{"formula": "La2HfZrGe2", "sg": "Immm", "xc": "HSE06 hybrid DFT", "Debye temperature from elastic constants [K]": 186.8}
{"formula": "LaRuC2", "sg": "Amm2", "xc": "PET-OMAD-S (machine-learned potential)", "Debye temperature from elastic constants [K]": 317.4}
{"formula": "Mo3In", "sg": "P4/mmm", "xc": "HSE06 hybrid DFT", "Debye temperature from elastic constants [K]": 387.9}
{"formula": "Ta3W3Ti2", "sg": "Immm", "xc": "DFT (PBEsol)", "Debye temperature from elastic constants [K]": 283.8}
{"formula": "W3FeS4", "sg": "P-1", "xc": "MACE-MPA-0 (machine-learned potential)", "Debye temperature from elastic constants [K]": 291.3}
{"formula": "La2ScSn2", "sg": "Immm", "xc": "HSE06 hybrid DFT", "Debye temperature from elastic constants [K]": 276.3}
{"formula": "Na2YInO4", "sg": "P2/m", "xc": "HSE06 hybrid DFT", "Debye temperature from elastic constants [K]": 475.9}
{"formula": "TaVC2", "sg": "Pmmn", "xc": "DFT (PBEsol)", "Debye temperature from elastic constants [K]": 687.7}
{"formula": "Y2CuZn", "sg": "P4/mmm", "xc": "DFT (PBEsol)", "Debye temperature from elastic constants [K]": 291.3}
{"formula": "MgCdZn2O4", "sg": "P-42m", "xc": "DFT (PBEsol)", "Debye temperature from elastic constants [K]": 353.4}
{"formula": "MgCdGe2P4", "sg": "I-4", "xc": "r2SCAN meta-GGA", "Debye temperature from elastic constants [K]": 371.1}
{"formula": "IrNiGe2", "sg": "Pmc21", "xc": "DFT (PBEsol)", "Debye temperature from elastic constants [K]": 350.0}
{"formula": "AgCu2Sn", "sg": "Amm2", "xc": "DFT (PBEsol)", "Debye temperature from elastic constants [K]": 263.0}
{"formula": "Mg2Pt2AlGa", "sg": "P-6m2", "case": "1 + 1 superlattice", "xc": "PET-OMat-S (machine-learned potential)", "Debye temperature from elastic constants [K]": 285.6}
{"formula": "Fe3Cu5", "sg": "P2/m", "xc": "MACE-MPA-0 (machine-learned potential)", "Debye temperature from elastic constants [K]": 357.9}
{"formula": "La4RuAg3", "sg": "Pmm2", "xc": "DFT (PBEsol)", "Debye temperature from elastic constants [K]": 156.2}